First-principles data

PET-MAD-S 1.6 (machine-learned potential) run on tetragonal ordered Ge0.75Si0.25 (space group P-4m2) finished: cell volume = 88.51 Å³, number of atoms in the cell = 4
MACE-MPA-0 (machine-learned potential) run on orthorhombic Ru3CuAl6 (space group Amm2) finished: conventional cell volume (20 atoms) = 273.8 Å³
vdW-DF-C09 run on tetragonal zinc metatitanate (ZnTiO3) (space group I4/mcm) finished: unit cell volume (20 atoms) = 206.7 Å³
PBE run on cubic perovskite PZO finished: unit cell volume (5 atoms) = 73.29 Å³
PBE run on MgIn (space group P-6m2) finished: unit cell volume (Z = 1) = 48.75 Å³
PBE run on Sc5Si3 (space group P63/mcm) finished: cell volume V = 314.6 Å³, number of formula units Z = 2
rev-vdW-DF2 run on monoclinic W3VSe2Te6 (space group Pm) finished: cell volume (12 atoms) = 301.3 Å³, volume per atom = 25.11 Å³
PET-OMat-S (machine-learned potential) run on UPt2Ge2 (space group P4/nmm) finished: cell volume V = 188.3 Å³, number of formula units Z = 2
r2SCAN run on tetragonal LaPbO (space group P4/nmm) finished: unit cell volume (Z = 2) = 145.6 Å³
MACE-MPA-0 (machine-learned potential) run on orthorhombic Ba3SrSi2O8 (space group Amm2) finished: unit cell volume = 389.8 Å³, number of formula units Z = 2
r2SCAN run on rhombohedral RbHgCl3 (space group R-3c) finished: volume of the conventional unit cell (hexagonal axes, 30 atoms) = 1137 Å³
PBE run on cubic AlGa7N8 (space group F-43m) finished: unit cell volume = 743.9 Å³, number of formula units Z = 4
PBEsol run on BeS (space group Fm-3m) finished: volume of the conventional unit cell = 96.70 Å³, number of atoms in the cell = 8
r2SCAN+U run on monoclinic Mg2V3O8 (space group C2/m) finished: conventional cell volume (26 atoms) = 273.0 Å³
r2SCAN run on monoclinic CsIClF (space group Cm) finished: conventional cell volume = 269.2 Å³, number of formula units Z = 2
r2SCAN run on Y4NiZn3 (space group P4/mmm) finished: unit cell volume (Z = 1) = 173.6 Å³
PBEsol run on orthorhombic RhNiAgIn3 (space group Amm2) finished: unit cell volume = 200.9 Å³, number of formula units Z = 2
HSE06 run on Pd7Tl (space group I4/mmm) finished: unit cell volume = 251.1 Å³, number of formula units Z = 2, volume per atom = 15.69 Å³
vdW-DF3-opt2 run on hexagonal bismuth tellurochloride (BiTeCl) (space group P63mc) finished: volume of the unit cell = 196.4 Å³, number of formula units Z = 2
MEAM (force field) run on Pt2Mo-type VNi2 (space group Immm) (remark: doubtful: it relaxed to a cell whose proportions differ from the given one's by over 8%) finished: cell volume = 72.85 Å³, number of formula units Z = 2
PBEsol run on rhombohedral YGaN2 (space group R3m) finished: volume of the unit cell (hexagonal axes, 24 atoms) = 348.5 Å³
PBEsol run on orthorhombic CoRu2Al2 (space group Imm2) finished: conventional cell volume = 129.5 Å³, number of formula units Z = 2
WC run on D03 Fe3Ga (space group Fm-3m) finished: volume of the conventional unit cell = 185.2 Å³, number of atoms in the cell = 16, volume per atom = 11.58 Å³
r2SCAN+rVV10 run on orthorhombic indium(I) bromide (InBr) (space group Cmcm) finished: cell volume V = 248.9 Å³, number of atoms in the cell = 8
PW91 run on hexagonal Ag3Cu2In (space group P-6m2) finished: unit-cell volume (6 atoms) = 100.9 Å³
SevenNet-0 (machine-learned potential) run on orthorhombic BiSc2AlN4 (space group Pmmm) finished: cell volume V = 95.94 Å³, number of atoms in the cell = 8
r2SCAN run on orthorhombic Fe5Zn3 (space group Cmmm) finished: unit cell volume (16 atoms) = 198.7 Å³, volume per atom = 12.42 Å³
r2SCAN run on rhombohedral La4Mg3In (space group R-3m) finished: unit cell volume (hexagonal axes, 24 atoms) = 750.0 Å³
rev-vdW-DF2 run on Al2NCl (space group Pmn21) finished: conventional cell volume (8 atoms) = 135.6 Å³
PBE run on rhombohedral W2Ru3 (space group R-3m) finished: unit cell volume (hexagonal axes, 15 atoms) = 222.8 Å³
r2SCAN run on trigonal LiCaPd2Sb2 (space group P-3m1) finished: volume of the unit cell (6 atoms) = 125.5 Å³
LDA run on rhombohedral Ti2Pt2GeC (space group R3m) finished: volume of the unit cell (hexagonal axes) = 276.1 Å³, number of atoms in the cell = 18